First-principles data

- TiNbC2 in R-3m: r²SCAN conventional cell volume (hexagonal axes) 128.5 Å³, number of atoms in the cell 12
- B2 TiZn in Pm$\bar{3}$m: LDA conventional cell volume (Z = 1) 28.85 Å³
- Sc$_{6}$CuZn$_{3}$ in P2$_{1}$/m: r²SCAN conventional cell volume 387.4 Å³, number of formula units Z 2, volume per atom 19.37 Å³
- InGa$_{3}$As$_{3}$P in Amm2: MACE-MPA-0 (machine-learned potential) conventional cell volume 392.3 Å³, number of formula units Z 2
- LiTaSe$_{3}$ in R3c: SCAN+rVV10 conventional cell volume (hexagonal axes, Z = 6) 652.6 Å³
- K2O3(ClO4) in Pmn21: r²SCAN conventional cell volume (Z = 2) 349.6 Å³
- Sn$_{3}$Si$_{4}$C$_{3}$ in R3m: HSE06 conventional cell volume (hexagonal axes) 531.9 Å³, number of atoms in the cell 30
- ordered Cd$_{0.5}$Zn$_{0.5}$O in R3m: PBE conventional cell volume (hexagonal axes) 174.7 Å³, number of atoms in the cell 12, volume per atom 14.56 Å³